Calculated properties

## GeSe (R-3m)
r2SCAN+rVV10 results
interband ε2 at 3 eV: 16
interband ε2 at 5 eV: 12

## Y6RhSe5 (C2/m)
r2SCAN meta-GGA results
principal component of the electric field gradient at the rhodium site: 3.84 ×10²¹ V/m²
asymmetry parameter of the electric field gradient at Rh: 0.65